Q: What does DFT (r2SCAN) give for Ti4PdAg (P4/mmm, No. 123)?
A: The energy above hull is 6 meV/atom, the cohesive energy is 4.53 eV/atom, the states at Fermi level is 0.46 per eV per atom, the unenhanced Sommerfeld coefficient is 6.54 mJ/(mol K²) and the density is 6.79 g/cm³.

Q: What does DFT (r2SCAN) give for Sr5Ni2 (C2/c, No. 15)?
A: The energy above hull is 115 meV/atom, the cohesive energy is 2.52 eV/atom, the states at Fermi level is 0.60 per eV per atom, the unenhanced Sommerfeld coefficient is 9.94 mJ/(mol K²) and the density is 3.68 g/cm³.